{"compound": "BrClI6Mg4", "space_group": "Cm", "method": "PET-OMAD-S+D3(BJ) (machine-learned potential)", "arithmetic mean of the Voigt and Reuss shear moduli [GPa]": 13.87, "E_Hill [GPa]": 34.66, "highest Γ-point phonon frequency of the simulation cell [cm⁻¹]": 284.5, "formation energy referenced to the Pm phases of Mg2BrI3 and Mg2ClI3 [meV atom⁻¹]": -0.025, "ν (Hill average)": 0.250}
{"compound": "NbO4Ta", "space_group": "Pmn21", "system": "external pressure of 10 GPa", "method": "PBEsol", "V/N [Å³/atom]": 11}
{"compound": "diamond cubic Si", "space_group": "Fd-3m", "system": "Ge on Si's site next to interstitial F", "method": "r2SCAN", "(+1/-1) CTL above the VBM [eV]": 0.51}
{"compound": "hexagonal Ho(0001) on top of hexagonal Ti(0001)", "method": "r²SCAN+rVV10", "ideal work of separation (W_sep) [J/m^2]": 3.26, "shortest interatomic distance across the interface [angstrom]": 2.90, "contact potential difference Φ(film) − Φ(substrate) [eV]": -1.26}
{"compound": "Cu2MnTiO6", "space_group": "Ibca", "method": "r²SCAN+U", "formation enthalpy [eV per atom]": -1.8}
{"compound": "Ca4O5Sr", "space_group": "C2/m", "method": "r2SCAN", "Fröhlich α (holes)": 3.78, "binding energy of the hole polaron [meV]": 265, "h⁺ polaron eff. mass [m₀]": 3.7, "average longitudinal optical (LO) phonon energy [meV]": 66}
{"compound": "Co2ScZr", "space_group": "P4/mmm", "method": "r2SCAN", "unscreened plasma energy of the conduction electrons [eV]": 4.54, "lowest bulk plasmon energy [eV]": 14.04, "solar absorptance α_s (opaque) [%]": 50, "daylight transmittance of a 10 nm film [%]": 24, "width of the hyperbolic frequency range [eV]": 0.00, "average interband ε₂ between 800 and 2500 nm": 13}
{"compound": "O24P6SSr10", "space_group": "P-3", "system": "at T = 300 K", "method": "r2SCAN", "median mean free path (MFP) of heat-conducting phonons [nm]": 9.3, "median group velocity of heat-carrying phonons [km/s]": 2.6}